First-principles data

Compound	Space group	System	measured	Method	Computed bandgap [eV]
AgCr₂Te₄	Fd3̄m	-	-	HSE06	0.00
Ba2CrO4	P21/m	-	-	HSE06	3.46
ZnIn₂SnP₄	I4̄2m	-	-	DD-RSH-CAM with spin-orbit coupling	1.54
SrPdP₂O₇	Imma	-	-	HSE06	2.54
TlVF₂	R3̄m	-	-	HSE06	0.00
Ga₆NP₃As₂	Pm	-	-	HSE06	0.24
WV₄C₅	P6̄m2	on the lattice of WMo4C5	-	PBEsol	0.00
C₂₃H₃₂N₄	P1	-	-	HSE06	3.24
TaPt₆In	P4/mmm	-	-	r2SCAN	0.00
BaNiSn	C2/m	-	-	PBEsol	0.00
KZnAsSe₃	P2₁/m	-	-	r2SCAN+rVV10	1.41
Sr₃Ti₂GeO₉	P3̄m1	on the lattice of Sr3Ti2SnO9	-	HISS	4.43
Zn₂GeSiAs₄	Pc	-	-	HSE06	1.35
Mg₂CdZn₂S₅	I4̄m2	+1.5% biaxial strain in the (001) plane	-	HSE06	3.32
Co₃Ni	I4/mmm	(100) face, 5.2 Å film	-	HSE06	0.00
rock-salt NaBr	Fm-3m	-	band gap = 7.5 eV (rock-salt, approximate)	HSE06	5.50
ordered Zn₀.₂₅Cd₀.₇₅Te	I4̄2m	-	-	GLLB-SC	1.43
BaAl₃Ge	I4mm	-	-	r2SCAN	0.00
CsNbCl₆	R3̄m	-	-	HSE06	3.34
AgCuCdGeSe₄	I4̄	-	-	HSE06	1.03
SrCaY₄O₈	Amm2	-1.2% biaxial strain in the (001) plane	-	DD-r2SCANH	5.66
CuBr₃	R3̄m	on the lattice of AgBr3	-	vdW-DF3-opt2	0.00
Cs₂S₂O₇	C2/c	-	-	r2SCAN	6.00
GeSeS	P4̄	-	-	r2SCAN+rVV10	1.85
Ca₂AuGa	Amm2	(010) face, 8.2 Å film	-	HISS	0.00
PtPd2	P-3m1	+1% biaxial strain in the (0001) plane	-	HSE06	0.00
KC3O5N4H	P21/c	-	-	HSE06	2.56
Li₂ZnGe	P6₃/mmc	-	-	HSE06	0.00
C₁₈H₁₀Cl₂	P1̄	at 6 GPa	-	r2SCAN+rVV10	0.75
CsBi3Se5	Pnma	-	-	HSE06, corrected for spin-orbit coupling	0.90
Y2ZnPtO6	P21/c	-	-	HSE06	3.53
WNi₃	P4/mmm	-	-	r2SCAN	0.00